We ran r2SCAN+U+rVV10 on Cl14Mn3Rb6 (P3) and found that its net magnetization is 0.21 T.
When O7SrTi3 (P2_1/m) is calculated with PBEsol, the volume per atom is 12.1 A^3/atom.
We ran r2SCAN on Ba2Mg2Zn3 (C2/m) and found that its rigidity modulus is 15.2 GPa, its Young's modulus (Y) is 38.4 GPa, its Poisson ratio is 0.26, its density ρ is 4.67 g/cm3, its bulk modulus is 26.0 GPa and its universal elastic anisotropy index is 1.1.
When amorphous Hf53Al47 oxide is calculated with r2SCAN+rVV10 (remark: a learned potential made the glass; this method failed its lab check; its conductivities tend to be low), the Allen-Feldman thermal conductivity at 100 K is 0.377 W/(m K), the Allen-Feldman thermal conductivity at 150 K is 0.554 W/(m K), the Allen-Feldman thermal conductivity at 200 K is 0.697 W/(m K), the Allen-Feldman thermal conductivity at 250 K is 0.806 W/(m K), the Allen-Feldman thermal conductivity at 400 K is 0.991 W/(m K) and the Allen-Feldman thermal conductivity at 500 K is 1.05 W/(m K).
When Rh3SbY2 (P6_3/mmc) is calculated with r2SCAN, the rigidity modulus is 56.7 GPa, the Young's modulus (Y) is 150 GPa, the Poisson ratio is 0.32, the density ρ is 8.93 g/cm3, the bulk modulus is 143 GPa and the universal elastic anisotropy index is 1.2.
When the dilute point defect O_B in tricobalt boride (Pnma) is calculated with r2SCAN (remark: with a chemical potential of -0.57 eV for the replaced atom), the E_sol relative to the pure solute element is -0.20 eV.
We ran AM05 on GeMoNb2Si (Pmc2_1) and found that its formation energy from the elements is -0.51 eV atom⁻¹.
When CrO5Ti2 (P-1) is calculated with r2SCAN+U, the ⟨q_Bader⟩(Cr) is 1.89 e, the ⟨q_Bader⟩(Ti) is 2.21 e and the ⟨q_Bader⟩(O) is -1.26 e.
When COSc2 (R-3m) is calculated with r2SCAN, the volume per atom is 13.6 A^3/atom.
We ran r2SCAN on Mo6Ta (R-3) and found that its Mo–Mo nearest-neighbor distance is 2.72 Å and its Ta–Ta nearest-neighbor distance is 2.76 Å.
We ran r2SCAN+SOC on p-type carriers in orthorhombic silver sulfate (Fddd) and found that its Seebeck coefficient α for a doping density of 1e+18/cm³ at 600 K is 773 uV/K, its Seebeck coefficient α for a doping density of 1e+19/cm³ at 600 K is 575 uV/K, its Seebeck coefficient α for a doping density of 1e+20/cm³ at 600 K is 377 uV/K and its Seebeck coefficient α for a doping density of 1e+21/cm³ at 600 K is 184 uV/K.
When CaF6SrV (P-31c) is calculated with r2SCAN+U, the rms atomic displacement of strontium per Cartesian direction at 298 K is 0.102 Å, the rms atomic displacement of calcium per Cartesian direction at 298 K is 0.110 Å, the rms atomic displacement of vanadium per Cartesian direction at 298 K is 0.097 Å and the rms atomic displacement of fluorine per Cartesian direction at 298 K is 0.136 Å.